Simulation summary

1T-stannic selenide in P-3m1, temperature: 600, bands: hse06, doping: 19; Boltzmann transport at a constant relaxation time (r2SCAN's bands fitted to HSE06's, with spin-orbit coupling); Seebeck coefficient with 10¹⁹ holes per cm³ at 600 K from the bands alone: 469 μV/K; conductivity mass with 10¹⁹ holes per cm³ at 600 K: 0.74 mₑ; complexity factor with 10¹⁹ holes per cm³ at 600 K: 4.2; peak power factor with holes at 600 K for 10 fs: 36.0 μW/(cm K²); peak power factor with holes at 600 K for 10 fs along the best axis: 56.7 μW/(cm K²); ratio of the best axis's peak power factor with holes at 600 K to the worst axis's at that doping: 2.3